Calculated properties

monoclinic Mg3Sr6Zn in P21/m, #11 was studied in DFT (r2SCAN), where its formation energy per atom equals 0.0 eV per atom. Within DFT (r2SCAN), the random-alloy phase of LaY0.75Pd0.25O3 in Pnma, #62 is found to have a formation energy per atom of -3.3 eV per atom. Within DFT (r2SCAN), monoclinic AlC2F4Lu3 in Cm, #8 is found to have a formation energy per atom of -2.5 eV per atom. CdBiP in C2 was studied in r2SCAN+rVV10, where its formation energy per atom equals 0.0 eV per atom. tetragonal CoHf5Ru4 in P4/mmm, #123 was studied in hybrid DFT (HSE06) (remark: doubtful: it includes the strain energy of another functional's geometry), where its formation energy per atom equals -0.8 eV per atom. orthorhombic NSeTa in Pmmn, #59 was studied in B3LYP, where its formation energy per atom equals -1.1 eV per atom. Within r2SCAN+rVV10, trigonal Cl6NaPuSc in P-31c, #163 is found to have a formation energy per atom of -2.4 eV per atom. spurrite CCa5O11Si2 was studied in DFT (r2SCAN), where its formation energy per atom equals -3.1 eV per atom. In the lab, it shows a formation enthalpy of -1410.1 kcal/mol (spurrite). orthorhombic BiCuHfS4 in Imma, #74 was studied in PET-OMAD-S (machine-learned potential), where its formation energy per atom equals -0.9 eV per atom. monoclinic SrTe4YZn2 in P2/m, #10 was studied in AM05 (remark: doubtful: it includes the strain energy of another functional's geometry), where its formation energy per atom equals -0.7 eV per atom. tetragonal GaLaZn3 in I4mm, #107 was studied in DFT (r2SCAN), where its formation energy per atom equals -0.5 eV per atom. V9Fe3Ga4 in Pm was studied in DFT (r2SCAN), where its formation energy per atom equals -0.2 eV per atom.